Computed values

| Crystal | Space group | Case | Functional | Remark | Result |
|---|---|---|---|---|---|
| NiSi | C2/m | - | HSE06 | - | near-Fermi-level density of states (DOS, window half-width ≈ 0.2 eV) 0.214 states/eV per atom |
| BaCaRuBO6 | F-43m | - | rVV10 | not the ground state | near-Fermi-level density of states (DOS, window half-width ≈ 0.2 eV) 0.349 states/eV per atom; spin polarization ratio near the Fermi energy 12.79 %; largest local spin magnetic moment μ_spin 1.443 μ_B |
| W2CuCS2 | P3m1 | in the Nb2CuCS2 lattice | TM | doubtful: the cell isn't fully relaxed | near-Fermi-level density of states (DOS, window half-width ≈ 0.2 eV) 0.363 states/eV per atom |
| Cs2KTiF6 | Fm-3m | biaxially strained by -0.75% in the (111) plane | PBEsol | doubtful: the cells may be in different spin or electronic states, so their differences needn't come from the stated change | near-Fermi-level density of states (DOS, window half-width ≈ 0.2 eV) 0.729 states/eV per atom; strain energy -0.434 meV per atom |
| PtNiCuAl3 | P3m1 | +2.4% [1-100] uniaxial strain | WC | - | near-Fermi-level density of states (DOS, window half-width ≈ 0.2 eV) 0.255 states/eV per atom |
| MoC | Cmcm | at 12 GPa | vdW-DF2 | - | near-Fermi-level density of states (DOS, window half-width ≈ 0.2 eV) 0.540 states/eV per atom; mean carrier speed at the Fermi energy 5.315 10⁵ m/s |
| RuZrNbN2 | R3m | -3% [0001] uniaxial strain, lateral dimensions fixed | optB86b-vdW | - | near-Fermi-level density of states (DOS, window half-width ≈ 0.2 eV) 0.594 states/eV per atom |
| ScSi2 | Cmcm | - | HSE06 | - | near-Fermi-level density of states (DOS, window half-width ≈ 0.2 eV) 0.301 states/eV per atom |
| LaAg2Al2 | I4/mmm | - | LDA | - | near-Fermi-level density of states (DOS, window half-width ≈ 0.2 eV) 0.631 states/eV per atom |
| Cu2Ge | P4/nmm | (100) surface plane, d_slab = 9.2 Å | rMS-RPBEl | - | near-Fermi-level density of states (DOS, window half-width ≈ 0.2 eV) 0.476 states/eV per atom |
| Pd3Sn | P6_3/mmc | in the Ag3Sn lattice | LDA (VWN) | - | near-Fermi-level density of states (DOS, window half-width ≈ 0.2 eV) 0.437 states/eV per atom |
| Ag2CuSn | P4/mmm | in the Pd2CuSn lattice | LDA | - | near-Fermi-level density of states (DOS, window half-width ≈ 0.2 eV) 0.254 states/eV per atom; mean carrier speed at the Fermi energy 11.79 10⁵ m/s |